Zn5Ag3Ca2 [P-4m2]; r²SCAN; computed band gap: 0.00 eV
ScSeO3Br [Pnma]; r²SCAN; computed band gap: 3.87 eV
C20H20N6O8Zn [P-1]; r2SCAN+rVV10; computed band gap: 2.84 eV
CdLi2Te2 [P21/m], at a pressure of 0.5 GPa; HSE06; computed band gap: 1.35 eV